BaSb2B2O7 (space group #155) by r2SCAN -> unit cell volume (hexagonal axes, 36 atoms) 496.8 Å³
Pb(SCN)2 (space group #15) by r²SCAN+rVV10 -> volume of the unit cell (Z = 4) 513.5 Å³
NiAs-type RhBi (space group P63/mmc) by r²SCAN+SOC -> unit cell volume (Z = 2) 84.24 Å³
cubic Laves phase LaAl2 (space group #227) by LDA -> volume of the conventional unit cell (24 atoms) 511.6 Å³
GaInN2 (space group #12) by PET-OMAD-S (machine-learned potential) -> cell volume 270.8 Å³, number of formula units Z 6
SrGe(PO4)2 (space group C2/c) by r2SCAN -> volume of the unit cell 589.0 Å³, number of formula units Z 4
Ag3Al5 (space group #38) by PBEsol -> cell volume 260.5 Å³, number of formula units Z 2, volume per atom 16.28 Å³
Zr4PdZn (space group #65) by r2SCAN -> unit-cell volume (Z = 2) 243.1 Å³
Ru2GaAl (space group #225) by PBEsol -> cell volume (16 atoms) 212.3 Å³, volume per atom 13.27 Å³
Ti3Al5 (space group #47) by PBEsol -> unit-cell volume (Z = 1) 125.2 Å³, volume per atom 15.65 Å³
HfZrO4 (space group #115) by PBE -> unit cell volume 67.74 Å³, number of atoms in the cell 6, volume per atom 11.29 Å³
MoNiSi (space group #216) by PET-OMat-S (machine-learned potential) -> conventional cell volume 174.3 Å³, number of atoms in the cell 12
CdZn2Se3 (space group Imm2) by r²SCAN+rVV10 -> unit cell volume 290.9 Å³, number of formula units Z 2
KCuO (space group #194) by PBEsol -> cell volume (Z = 2) 91.74 Å³, volume per atom 15.29 Å³
ZrMnRu2 (space group P4/mmm) by r2SCAN -> volume of the unit cell 61.80 Å³, number of atoms in the cell 4
Eu2Se3S (space group #44) by PET-OMat-S (machine-learned potential) -> conventional cell volume 329.7 Å³, number of formula units Z 2, volume per atom 27.47 Å³
AgF (space group #194) by r2SCAN -> unit cell volume 56.68 Å³, number of atoms in the cell 4
SrBi2O6 (space group #162) by r2SCAN -> volume of the unit cell 144.5 Å³, number of formula units Z 1, volume per atom 16.05 Å³
MnCoB (space group Ima2) by LDA -> volume of the conventional unit cell (12 atoms) 100.6 Å³
Zr6GaSi (space group #187) by r2SCAN -> unit-cell volume (8 atoms) 162.1 Å³
BaSr3Sn2Te6 (space group #8) by r2SCAN -> unit-cell volume 895.2 Å³, number of formula units Z 2, volume per atom 37.30 Å³
Ca2MnO4 (space group #139) by r2SCAN -> conventional cell volume (14 atoms) 160.3 Å³, volume per atom 11.45 Å³
Li2MgZnN2 (space group #160) by r2SCAN -> unit cell volume (hexagonal axes) 177.7 Å³, number of formula units Z 3
W2Ti2Si3Ge (space group #25) by BLYP -> unit cell volume (8 atoms) 126.9 Å³
CuZrNS (space group Pmn21) by r2SCAN -> conventional cell volume (Z = 2) 127.5 Å³
LaLuS2 (space group #166) by r2SCAN -> volume of the unit cell (hexagonal axes, 12 atoms) 267.5 Å³
fcc Ni by PBEsol -> unit cell volume 41.50 Å³, number of atoms in the cell 4
Cu2Se (space group #96) by PBEsol -> unit cell volume (Z = 4) 189.2 Å³
O (space group #136) by r²SCAN+rVV10 -> unit-cell volume (4 atoms) 62.93 Å³
HfZrMo4 (space group F-43m) by PBEsol -> volume of the unit cell 424.2 Å³, number of formula units Z 4
ZrTa3Al2 (space group Fmm2) by HISS -> cell volume (24 atoms) 425.5 Å³, volume per atom 17.73 Å³
Tl2ZnF4 (space group I4/mmm) by PBEsol -> volume of the conventional unit cell (Z = 2) 232.1 Å³, volume per atom 16.58 Å³